Simulation summary

## C$_{10}$H$_{12}$Cu$_{2}$N$_{10}$O$_{2}$ in P2$_{1}$/c
r2SCAN+rVV10 results
G: 7.9 GPa
elastic modulus: 20.7 GPa
negative ratio of transverse to axial strain: 0.30
D$_{calc}$: 2.04 g cm⁻³
bulk modulus of elasticity: 15.9 GPa
universal elastic anisotropy index: 3.0

## MgPb$_{4}$Se$_{5}$ in C2/m
r2SCAN+rVV10 results
G: 29 GPa
elastic modulus: 74 GPa

## ZnSc4Se3 in Cmmm
r2SCAN results
G: 45.9 GPa
elastic modulus: 116 GPa
negative ratio of transverse to axial strain: 0.26
D$_{calc}$: 4.90 g cm⁻³
bulk modulus of elasticity: 79.7 GPa
universal elastic anisotropy index: 0.93

## Zr$_{6}$C$_{2}$NS$_{3}$ in C2/m
r2SCAN results
G: 93.0 GPa
elastic modulus: 235 GPa
negative ratio of transverse to axial strain: 0.26
D$_{calc}$: 6.10 g cm⁻³
bulk modulus of elasticity: 165 GPa
universal elastic anisotropy index: 0.43

## CrTeI in Pmmn
r2SCAN+rVV10 results
G: 17.8 GPa
elastic modulus: 43.2 GPa
negative ratio of transverse to axial strain: 0.21
D$_{calc}$: 5.64 g cm⁻³
bulk modulus of elasticity: 18.8 GPa
universal elastic anisotropy index: 2.1

## GaPtNb$_{2}$ in P2$_{1}$/m
r2SCAN results
G: 59.2 GPa
elastic modulus: 161 GPa
negative ratio of transverse to axial strain: 0.36
D$_{calc}$: 11.5 g cm⁻³
bulk modulus of elasticity: 195 GPa
universal elastic anisotropy index: 0.76

## WGa$_{4}$Mg$_{3}$Ag$_{8}$F$_{28}$ in Pm
r2SCAN results
G: 25 GPa
elastic modulus: 65 GPa

## Sc3MgPd2 in P4/mmm
r2SCAN results
G: 36.5 GPa
elastic modulus: 95.0 GPa
negative ratio of transverse to axial strain: 0.30
D$_{calc}$: 5.27 g cm⁻³
bulk modulus of elasticity: 75.8 GPa
universal elastic anisotropy index: 0.50

## CuTi$_{2}$H$_{2}$ in I4/mmm
r2SCAN results
G: 33.1 GPa
elastic modulus: 92.2 GPa
negative ratio of transverse to axial strain: 0.39
D$_{calc}$: 5.36 g cm⁻³
bulk modulus of elasticity: 144 GPa
universal elastic anisotropy index: 4.2

## SrP$_{3}$ in C2/m
r2SCAN results
G: 25.6 GPa
elastic modulus: 65.8 GPa
negative ratio of transverse to axial strain: 0.29
D$_{calc}$: 3.36 g cm⁻³
bulk modulus of elasticity: 49.6 GPa
universal elastic anisotropy index: 3.7

## HfSe5 in Cmcm
r2SCAN+rVV10 results
G: 15 GPa
elastic modulus: 39 GPa

## NbTa$_{5}$C$_{6}$ in C2/m
r2SCAN results
G: 229 GPa
elastic modulus: 560 GPa
negative ratio of transverse to axial strain: 0.22
D$_{calc}$: 13.3 g cm⁻³
bulk modulus of elasticity: 335 GPa
universal elastic anisotropy index: 0.27

## BiAuMg$_{2}$ in P4/mmm
r2SCAN results
G: 11.9 GPa
elastic modulus: 33.6 GPa
negative ratio of transverse to axial strain: 0.41
D$_{calc}$: 8.56 g cm⁻³
bulk modulus of elasticity: 59.2 GPa
universal elastic anisotropy index: 2.2

## Yb2Ni3B6 in Cmmm
r2SCAN results
G: 142 GPa
elastic modulus: 341 GPa
negative ratio of transverse to axial strain: 0.20
D$_{calc}$: 8.66 g cm⁻³
bulk modulus of elasticity: 188 GPa
universal elastic anisotropy index: 0.10

## SnTi$_{4}$Sb in P-6m2
r2SCAN results
G: 51 GPa
elastic modulus: 133 GPa

## Cr$_{3}$Zn$_{3}$O$_{8}$ in R-3m
r2SCAN+U results
G: 72 GPa
elastic modulus: 191 GPa

## WNb$_{5}$Ta$_{6}$ in Immm
r2SCAN results
G: 54.0 GPa
elastic modulus: 148 GPa
negative ratio of transverse to axial strain: 0.37
D$_{calc}$: 13.5 g cm⁻³
bulk modulus of elasticity: 198 GPa
universal elastic anisotropy index: 0.09

## Sn$_{8}$Ni$_{3}$La$_{4}$ in Pmm2
r2SCAN results
G: 39.0 GPa
elastic modulus: 99.2 GPa
negative ratio of transverse to axial strain: 0.27
D$_{calc}$: 7.48 g cm⁻³
bulk modulus of elasticity: 72.5 GPa
universal elastic anisotropy index: 0.32

## CsKNa2Li12Si4O16 in I4/m
r2SCAN results
G: 43.1 GPa
elastic modulus: 108 GPa
negative ratio of transverse to axial strain: 0.25
D$_{calc}$: 2.89 g cm⁻³
bulk modulus of elasticity: 72.1 GPa
universal elastic anisotropy index: 0.14

## Mn$_{2}$Tb in Cmcm
r2SCAN results
G: 40.0 GPa
elastic modulus: 96.2 GPa
negative ratio of transverse to axial strain: 0.20
D$_{calc}$: 7.57 g cm⁻³
bulk modulus of elasticity: 53.5 GPa
universal elastic anisotropy index: 0.11

## Ag2Au2Zn3 in C2/m
r2SCAN results
G: 27.2 GPa
elastic modulus: 75.4 GPa
negative ratio of transverse to axial strain: 0.39
D$_{calc}$: 12 g cm⁻³
bulk modulus of elasticity: 111 GPa
universal elastic anisotropy index: 1.7

## GaCoGe in P4/nmm
r2SCAN results
G: 81.2 GPa
elastic modulus: 202 GPa
negative ratio of transverse to axial strain: 0.25
D$_{calc}$: 7.85 g cm⁻³
bulk modulus of elasticity: 130 GPa
universal elastic anisotropy index: 0.15

## NASICON-type lithium zirconium phosphate in R-3c
r2SCAN results
G: 44.7 GPa
elastic modulus: 113 GPa
negative ratio of transverse to axial strain: 0.27
D$_{calc}$: 3.18 g cm⁻³
bulk modulus of elasticity: 75.3 GPa
universal elastic anisotropy index: 0.58
experiment: LiZr2(PO4)3 (phase not stated): density = 3.14 g/cm³ (single crystal, directly measured density)

## In$_{2}$PdIrMg$_{4}$ in P-6m2
r2SCAN results
G: 28.6 GPa
elastic modulus: 77.0 GPa
negative ratio of transverse to axial strain: 0.35
D$_{calc}$: 6.65 g cm⁻³
bulk modulus of elasticity: 82.0 GPa
universal elastic anisotropy index: 0.77